Formula & Symmetry & Functional & Result \\
\hline
Al$_{3}$Pt$_{2}$La & P6/mmm, no. 191 & DFT (PBEsol) & conventional cell volume 109.5 Å³; number of formula units Z 1 \\
CuPd$_{2}$Zn & Fm$\bar{3}$m, no. 225 & r²SCAN+rVV10 & unit cell volume (Z = 4) 213.2 Å³; volume per atom 13.32 Å³ \\
MoCuO$_{4}$ & C2/m, no. 12 & r²SCAN+U & volume of the conventional unit cell (48 atoms) 649.4 Å³ \\
Sn$_{2}$Ge$_{2}$Te$_{3}$Se & Pm, no. 6 & rev-vdW-DF2 & cell volume (8 atoms) 231.8 Å³; volume per atom 28.98 Å³ \\
beta-FeNaO$_{2}$ & - & HSE06 hybrid DFT & unit cell volume (Z = 4) 218.1 Å³; volume per atom 13.63 Å³ \\
MgZn7O8 & Pm & DFT (PBEsol) & unit cell volume 189.5 Å³; number of formula units Z 1 \\
ZnCu$_{2}$SiSSe$_{3}$ & P1, no. 1 & DFT (PBEsol) & unit cell volume (Z = 1) 160.0 Å³ \\
GaBa$_{2}$NaSe$_{4}$ & Pnma, no. 62 & r2SCAN meta-GGA & unit-cell volume 969.3 Å³; number of atoms in the cell 32; volume per atom 30.29 Å³ \\
InSc$_{3}$B$_{2}$N$_{6}$ & C2, no. 5 & PET-MAD-S 1.6 (machine-learned potential) & volume of the conventional unit cell 299.3 Å³; number of formula units Z 2; volume per atom 12.47 Å³ \\
Li$_{3}$SbO$_{4}$ & I4/mmm, no. 139 & vdW-DF-cx & unit cell volume 152.4 Å³; number of formula units Z 2 \\
Ag$_{6}$RbCsTe$_{2}$S$_{2}$ & Cm, no. 8 & DFT (PBEsol) & volume of the conventional unit cell 776.6 Å³; number of formula units Z 2 \\
Al$_{2}$ZnLaGe & Fmm2, no. 42 & HISS & unit cell volume (20 atoms) 397.6 Å³ \\
AlScN$_{2}$ & P4/mmm, no. 123 & DFT (PBEsol) & unit cell volume 39.79 Å³; number of formula units Z 1 \\
AuRbF$_{6}$ & R$\bar{3}$, no. 148 & r2SCAN meta-GGA & volume of the unit cell (hexagonal axes) 380.5 Å³; number of formula units Z 3; volume per atom 15.85 Å³ \\
CdCaSi$_{2}$O$_{6}$ & P$\bar{1}$, no. 2 & r2SCAN meta-GGA & conventional cell volume (Z = 3) 388.8 Å³; volume per atom 12.96 Å³ \\
ZrSe$_{5}$ & Cmcm, no. 63 & PET-OMAD-S+D3(BJ) (machine-learned potential) & unit-cell volume (24 atoms) 564.8 Å³ \\